At the r2SCAN level, zirconium cobalt gallium hydride (Zr10Co10Ga10H9) (#81) shows a largest atomic moment of 1.18 μB, a magnetisation of 0.00 T and a size of the spin polarisation at Fermi level of 3 %.
According to r2SCAN, ScOsGa2 intermetallic (#221) has a largest atomic moment of 0.64 μB, a magnetisation of 0.12 T, a size of the spin polarisation at Fermi level of 19 % and a lead of parallel spins over the best other order of 162 meV per magnetic atom.
Experimentally, MnF2 (rutile, P42/mnm) has an ordered moment of 5 μB (for Mn). According to r2SCAN, manganese(II) fluoride (#227) has a largest atomic moment of 4.26 μB, a magnetisation of 1.19 T and a lead of parallel spins over the best other order of 1 meV per magnetic atom.
Experiment gives MnO (Fm-3m) an ordered moment of 4.79 μB (for Mn). At the r2SCAN+U level, MnO (P63mc) shows a largest atomic moment of 4.00 μB and a magnetisation of 0.00 T.